{"compound": "C8H15ClN2O", "space_group": "P-1", "method": "r2SCAN+rVV10", "E_above_hull [meV atom⁻¹]": 173, "energy of cohesion [eV/atom]": 4.32, "ρ [g cm⁻³]": 1.36}